Calculated properties

When Sc12TiAl3 (P4/mmm) is calculated with DFT-r2SCAN, the resistivity times mean free path along worst axis is 49.9 ×10⁻¹⁶ Ω m² and the spin polarisation of current is 39 %. We ran DFT-r2SCAN on LaIrGe (P6_3/mmc) and found that its resistivity times mean free path along worst axis is 16.6 ×10⁻¹⁶ Ω m².